| compound | space group | theory | result |
|---|---|---|---|
| HfZr2S6 | P-31m | r2SCAN+D3(BJ) | unit-cell volume 202.7 Å³; number of formula units Z 1 |
| SrBiVO5 | P1 | r2SCAN+rVV10 | unit-cell volume (Z = 2) 241.1 Å³ |
| tantalum titanium nitride TaTiN | P4/nmm | TPSS | unit-cell volume (6 atoms) 75.53 Å³ |
| Nb2Cd3SbP3 | R3m | PET-OMAD-S (machine-learned potential) | unit-cell volume (hexagonal axes, 27 atoms) 616.0 Å³ |
| scandium bismuth selenide Sc2BiSe | Pmmn | GGA-PBEsol | unit-cell volume (Z = 2) 182.8 Å³ |
| SnPb3Se2Te2 | Pm | DFT-LDA | unit-cell volume (8 atoms) 242.1 Å³ |
| quadruple perovskite SrCu3Fe4O12 | Im-3 | r2SCAN+U | unit-cell volume (Z = 2) 403.2 Å³ |
| Li2ZrSO6 | R3 | GGA-PBEsol | unit-cell volume (hexagonal axes) 274.1 Å³; number of atoms in the cell 30 |
| Ge2Si | Imma | r²SCAN | unit-cell volume (Z = 4) 262.0 Å³ |
| InGa5P3Sb3 | P3m1 | GGA-PBEsol | unit-cell volume 300.2 Å³; number of formula units Z 1 |
| Ge3As2Se6 | R-3m | r2SCAN+rVV10 | unit-cell volume (hexagonal axes, Z = 3) 739.5 Å³ |
| tantalum niobium phosphide TaNbP2 | P3m1 | GGA-PBE | unit-cell volume 78.33 Å³; number of atoms in the cell 4 |
| Na2HgSiTe4 | I-42m | r2SCAN+rVV10 | unit-cell volume 468.6 Å³; number of atoms in the cell 16 |
| Al2SiO5 | C2/c | rigid-ion Morse (force field) | unit-cell volume 271.6 Å³; number of atoms in the cell 32 |
| PbSn2S2Se | Cmc2_1 | r²SCAN | unit-cell volume 670.8 Å³; number of formula units Z 4; volume per atom 27.95 Å³ |
| Zr2SiB2 | P-6m2 | GGA-PBE | unit-cell volume (5 atoms) 68.65 Å³ |